First-principles data

[PW91] cubic PbZrO3: volume of the conventional unit cell (5 atoms) = 73.22 Å³
[r²SCAN] rhombohedral ZnO (R3m, No. 160): unit-cell volume (hexagonal axes, 24 atoms) = 285.0 Å³
[PBEsol] orthorhombic Ta2O5 (Pmm2, No. 25): unit cell volume = 173.5 Å³, number of atoms in the cell = 14
[PET-MAD-S 1.6 (machine-learned potential)] Al4AsP3 (P-43m): unit-cell volume = 168.7 Å³, number of formula units Z = 1
[PBE] trigonal SrGe2: cell volume (Z = 1) = 78.00 Å³
[r²SCAN+rVV10] CsCl-type LiHg (Pm-3m): unit cell volume = 34.90 Å³, number of atoms in the cell = 2
[r²SCAN+rVV10] Ba4ZnCuO6 (C2/m): conventional cell volume = 410.4 Å³, number of formula units Z = 2, volume per atom = 17.10 Å³
[r²SCAN] tetragonal NaScF4 (I41/a, No. 88): cell volume V (Z = 4) = 282.7 Å³
[r²SCAN] orthorhombic Ce2RuCN2 (Immm, No. 71): cell volume (Z = 2) = 169.2 Å³
[PBEsol] RbLi2Sb (Amm2): unit-cell volume (8 atoms) = 243.1 Å³
[MEAM (force field)] orthorhombic MnFe2 (Cmcm, No. 63): unit-cell volume (Z = 4) = 143.4 Å³
[r²SCAN] cubic K3WS4 (I-43m, No. 217): volume of the unit cell = 455.7 Å³, number of atoms in the cell = 16